rhombohedral arsenic(III) telluride
functional: HSE06 with spin-orbit coupling
inversion energy by HSE06 (negative if inverted): 0.06 eV
band gap by HSE06 with spin-orbit coupling: 0.06 eV
topological band gap by HSE06: 0.00 eV

AgTe (C2/m)
functional: HSE06 with spin-orbit coupling
inversion energy by HSE06 (negative if inverted): 0.59 eV
band gap by HSE06 with spin-orbit coupling: 0.00 eV
topological band gap by HSE06: 0.00 eV